Simulation summary

When a Vac_O^× center in B2Na4O5 (C2/c, No. 15) (Wyckoff position 4e at (0, 0.43, 0.25), O-rich limit) is calculated with r2SCAN, the formation energy is 6.10 eV.
We ran HSE06 on RaSn3S4 (Pm) and found that its theoretical least direct gap is 1.32 eV, its theoretical band gap with spin-orbit coupling is 1.27 eV and its theoretical least direct gap with spin-orbit coupling is 1.27 eV.
We ran r²SCAN+rVV10 on an aluminum phosphide (100) [F-43m]/Bi2TeO5 (100) [Aem2] stack and found that its work of separation is 1.24 J/m², its shortest distance across is 1.79 Å and its interface dipole is 1.91 eV.
We ran r²SCAN+rVV10 on an Ag2BaSnSe4 (001) [I222]/germanium selenide (100) [Pnma] stack and found that its work of separation is 0.30 J/m², its shortest distance across is 2.91 Å and its interface dipole is 0.17 eV.